Calculated properties

Within r2SCAN+rVV10, La3YSb4Te4 (space group Pm, #6) is found to have an average volume per atom of 30.5 Å³/atom.
CsRbNa2Zr2O6 (space group Amm2) was studied in PBE0-1/3+SOC, where its average volume per atom equals 17.2 Å³/atom.
Li2Ga2S3Te (space group C2, #5) was studied in HSE06, where its average volume per atom equals 22.2 Å³/atom.
Au6Sn5 (space group C2/c, #15) ((001) biaxial strain, ε = +1.5%) was studied in HSE06, where its average volume per atom equals 22.7 Å³/atom.